Formula, Space group, Case, Functional, Remark, Result
Au(100) grown on YNiBi(100), -, -, r²SCAN+rVV10, this method failed a lab check: work of separation, work of separation 2.36 J/m2
monoclinic Cs3Al2Sb3, "P21/m, #11", "vacant Cs site (Va(Cs)), Wyckoff 2e, fractional coordinates (0.35, 0.25, 0.94), defect formation energy minimized over allowed chemical potentials", r²SCAN+rVV10 with HSE06 band edges, -, ΔE_f(q = 0) with the Fermi energy at the VBM 1.03 eV; ΔE_f(q = -1) with the Fermi energy at the VBM 1.11 eV
triclinic Bi6O5F8, "P1, #1", -, DFT (r2SCAN), -, nearest-neighbour Bi–F distance 2.22 Å; nearest-neighbour Bi–O distance 2.22 Å
orthorhombic Ir2Si, "Pnma, #62", -, DFT (r2SCAN), -, cell volume per atom 13.4 Å3/atom
rhombohedral CdNiC2O6, "R-3, #148", "+2% biaxial strain in (0001), no Poisson relaxation", TASK, -, net magnetic moment μ 0.20 μ_B/atom
triclinic C8H11NO3S2, "P-1, #2", -, r²SCAN+rVV10, -, linear pressure coefficient of E_g -95.1 meV/GPa; calculated volume deformation potential of the band gap a_V 1.07 eV; calculated change in the smallest direct energy gap per unit volumetric strain 0.96 eV; bulk modulus B 11.2 GPa
RuO2(110) grown on MgF2(110), -, -, r²SCAN+rVV10, this method failed a lab check: work of separation, work of separation 1.90 J/m2
Ba2AgAuP2, P-6m2, -, r²SCAN+rVV10, -, shear elastic modulus 38.7 GPa; elastic modulus (E) 96.3 GPa; Poisson's ratio (μ) 0.25; volumetric mass density 6.95 g/cm³; bulk modulus B 61.8 GPa; elastic anisotropy index Aᵁ 0.15
monoclinic YMn8Fe4, "Cm, #8", -, DFT (r2SCAN), -, net magnetic moment μ 0.11 μ_B/atom
rhombohedral La4Ti3O12, "R-3, #148", p-type carriers, HSE06 with spin–orbit coupling, -, highest power factor normalised by the relaxation time at 300 K 19 ×10¹⁰ W/(m K² s); highest power factor normalised by the relaxation time at 600 K 25 ×10¹⁰ W/(m K² s); highest power factor normalised by the relaxation time at 900 K 27 ×10¹⁰ W/(m K² s)
trigonal AgIrSbO6, "P-31c, #163", -, DFT (r2SCAN), -, main component V_zz of the EFG tensor at O -8.44 ×10²¹ V/m²; oxygen electric field gradient (EFG) asymmetry parameter 0.54; size of the O NMR quadrupolar coupling C_Q 5.23 MHz; highest ν_NQR(O) 1.49 MHz
Pnma ZrGe(110) on F-43m ZnSe(110), -, -, r²SCAN+rVV10 with HSE06 band edges, this method failed a lab check: a barrier's change between two metals on one substrate, electron injection barrier 1.09 eV; hole injection barrier 1.25 eV
(100)-oriented orthorhombic La5Ni2Al3 surface, "Cmcm, #63", terminated by La over Al, DFT (r2SCAN), -, surface energy γ 0.97 J/m2
BaSc2Te4, Pnma, K on Ba's site, hybrid DFT (HSE06), -, (-/0) charge transition level above the VBM 0.02 eV; (-/0) charge transition level below the CBM 1.02 eV
(10-12)-oriented trigonal ZnMnSnF6 surface, "P-31c, #163", "terminated by 2 F over F, from the bulk band edges", hybrid DFT (HSE06), -, surface electron affinity (EA) 2.46 eV
amorphous GeTeS (atomic ratio Ge:Te:S = 24:48:28), -, -, r²SCAN with HSE06's shift, a learned potential made the glass, refractive index at a wavelength of 1550 nm 3.156